Simulation summary

dithorium oxide phosphate [Cmce], chlorine incorporated on the oxygen sublattice (Cl_O), Wyck. 4a, frac. coords. 0 0 0 by DFT-HSE06 -> E(1+/0) - E_VBM 5.45 eV, E_CBM - E(1+/0) 1.50 eV, E(0/1-) - E_VBM 6.46 eV, E_CBM - E(0/1-) 0.49 eV
defect chalcopyrite zinc aluminum telluride, aluminum vacancy (V_Al), 2b position, fractional coordinates 0, 0, 0.5 by DFT-HSE06 (remark: further charges may be stable) -> E(3+/2+) - E_VBM 0.20 eV, E_CBM - E(3+/2+) 2.24 eV, E(2+/1+) - E_VBM 0.44 eV, E_CBM - E(2+/1+) 2.00 eV, E(1+/1-) - E_VBM 0.53 eV, E_CBM - E(1+/1-) 1.91 eV
CaSrNF [R3m], neodymium incorporated on the calcium sublattice (Nd_Ca) by r2SCAN with HSE06 band edges (remark: 4f levels left out) -> E(1+/0) - E_VBM 2.64 eV, E_CBM - E(1+/0) 0.21 eV
AgMg2AlSe4 [I-42m], Al on Mg's site by r2SCAN+rVV10 with HSE06 band edges -> E(1+/0) - E_VBM 2.86 eV, E_CBM - E(1+/0) 0.05 eV, E(0/1-) - E_VBM 2.90 eV, E_CBM - E(0/1-) 0.01 eV
kotoite (magnesium orthoborate), oxygen self-interstitial (O_i) by DFT-HSE06 -> E(1+/0) - E_VBM 0.90 eV, E_CBM - E(1+/0) 6.36 eV, E(0/2-) - E_VBM 3.41 eV, E_CBM - E(0/2-) 3.85 eV
Sr3TeS2 [Immm], interstitial H by DFT-HSE06 -> E(1+/1-) - E_VBM 1.50 eV, E_CBM - E(1+/1-) 1.15 eV
HgZn2Se3 [Cc], Al on Zn's site, site 4a at 0.0 0.42 0.0 by r2SCAN+rVV10 with HSE06 band edges -> E(1+/0) - E_VBM 1.43 eV, E_CBM - E(1+/0) 0.01 eV
SrLaAsSe [R3m], As vacancy by r2SCAN+rVV10 with HSE06 band edges (remark: further charges may be stable) -> E(3+/2+) - E_VBM 0.25 eV, E_CBM - E(3+/2+) 1.11 eV, E(2+/1+) - E_VBM 1.23 eV, E_CBM - E(2+/1+) 0.14 eV, E(1+/0) - E_VBM 1.35 eV, E_CBM - E(1+/0) 0.02 eV